cubic BaZrO3 (Pm-3m), +4.5% shear strain between [110] and [001] by DFT (PBEsol) -> lowest optical phonon at the zone centre (negative if imaginary) 67.35 cm⁻¹, mean electronic relative permittivity 4.944, long-wavelength refractive index (mean over directions) 2.224 [expt.: unstrained BaZrO3 (Pm-3m): electronic permittivity 4]
tetragonal AgGaS2 by PET-MAD-S 1.6 (machine-learned potential) -> lowest optical phonon at the zone centre (negative if imaginary) 40.26 cm⁻¹
MgCdSSe (Pmm2, orthorhombic), -0.8% biaxial strain in the (010) plane by DFT (PBEsol) -> lowest optical phonon at the zone centre (negative if imaginary) 62.33 cm⁻¹, mean lattice thermal conductivity at 300 K 7.606 W/(m K), mean lattice thermal conductivity at 300 K with a single isotope of each element 7.835 W/(m K)
Sc3CuAl2 (P4/mmm, tetragonal) by r2SCAN meta-GGA -> lowest optical phonon at the zone centre (negative if imaginary) 98.42 cm⁻¹
LuInV2O8 (I-4, tetragonal) by r2SCAN meta-GGA -> lowest optical phonon at the zone centre (negative if imaginary) 122.6 cm⁻¹
NH4At (Imm2) by N12 -> lowest optical phonon at the zone centre (negative if imaginary) 74.29 cm⁻¹, mean electronic relative permittivity 3.006, long-wavelength refractive index (mean over directions) 1.734
LiAlTe2 (P-3m1, trigonal) by PET-MAD-S 1.6 (machine-learned potential) -> lowest optical phonon at the zone centre (negative if imaginary) 91.46 cm⁻¹
Y2H2ClI3 (P3m1) by r2SCAN+D3(BJ) -> lowest optical phonon at the zone centre (negative if imaginary) 16.70 cm⁻¹
Ge3C5 (P1) by DFT (PBEsol) -> lowest optical phonon at the zone centre (negative if imaginary) 96.55 cm⁻¹
TlAsF4 (C2) by DFT (PBEsol) -> lowest optical phonon at the zone centre (negative if imaginary) 41.95 cm⁻¹, mean electronic relative permittivity 2.732, long-wavelength refractive index (mean over directions) 1.653
AgCuHgGeSe4 (I-4), +1% biaxial strain in the (100) plane by DFT (PBEsol) -> lowest optical phonon at the zone centre (negative if imaginary) 26.00 cm⁻¹
SrRuP (P4/nmm, tetragonal) by r2SCAN meta-GGA -> lowest optical phonon at the zone centre (negative if imaginary) 81.66 cm⁻¹